{"formula": "HfCoSi2", "sg": "#71", "xc": "DFT (r2SCAN)", "volume of the conventional unit cell (Z = 12) [Å³]": 657.1}
{"formula": "CuInMo2O8", "sg": "#2", "xc": "DFT (r2SCAN)", "volume of the unit cell [Å³]": 393.6, "number of formula units Z": 2, "volume per atom [Å³]": 16.40}